Simulation summary

According to r2SCAN+SOC, Al$_{4}$Pt$_{2}$MoTi (Pmmm) has an enthalpy of formation of -0.64 eV/atom. According to r2SCAN, SnFeMnTa (F-43m) has a mean on-site interatomic force constant (IFC) for Ta of 166 N/m, a mean on-site interatomic force constant (IFC) for Mn of 151 N/m, a mean on-site interatomic force constant (IFC) for Fe of 126 N/m and a mean on-site interatomic force constant (IFC) for Sn of 179 N/m. According to SevenNet-l3i5 (machine-learned potential), delafossite AgScO2 (R-3m) has a volume of 14.2 Å^3/atom. At the r2SCAN+rVV10 level, the monoclinic ZrTe$_{3}$(001)/cubic Ge(110) interface, fit 2 (remark: this method failed a lab check: work of separation) shows a work of separation (WoS) of 0.513 J/m2. According to r2SCAN, InAuPtBa (R3m) has a hyperbolic window width of 0.05 eV and an average imaginary part of the interband relative permittivity (800–2500 nm) of 27. At the N12 level, Na2ZnSiSe4 (I-42m) shows a softest optical mode frequency at q = 0 (negative if unstable) of 62.49 1/cm, an average ε$_{∞}$ of 5.938, a long-wavelength refractive index n$_{∞}$ averaged over polarisation directions of 2.437 and a birefringence n$_{∥}$ − n$_{⊥}$ relative to the optic axis of 0.299. At the r2SCAN level, WTa$_{3}$Zn$_{2}$Ba$_{6}$O$_{18}$ (I4/mmm) shows a density of 7.94 g/cm^3, a formation energy with respect to competing phases of 34 meV/atom and an energy of cohesion of 6.25 eV/atom. According to vdW-DF2, Sn2TiTe6 (C2/m) has a softest optical mode frequency at q = 0 (negative if unstable) of 23.71 1/cm. According to r2SCAN+U, SnFeBa$_{2}$O$_{6}$ (P4/mmm) has a Fermi-level density of states g(E$_{F}$) in the presence of SOC of 0.10 per eV per atom. According to r2SCAN, Al$_{2}$CuRh (Fm-3m) has a volume of 13.2 Å^3/atom. According to PBEsol, CdLiRbO$_{2}$ (P3m1) has an enthalpy of formation of -1.31 eV/atom. According to r2SCAN, PdY$_{2}$O$_{4}$ (Pbca) has a V$_{zz}$ at the Y nucleus of 4.67 ×10²¹ V/m² and an electric field gradient asymmetry η at the yttrium nucleus of 0.86.